Calculated properties

- Hf on AlGaN2(0001): r2SCAN interface energy E$_{int}$ -3.27 J m⁻²
- U$_{3}$CuCs$_{2}$O$_{12}$ (space group R$\bar{3}$m, no. 166): r2SCAN modulus of the Cu atomic spin moment with SO coupling 0.92 μ_B, total spin magnetic moment with spin-orbit coupling 1.82 μB per formula unit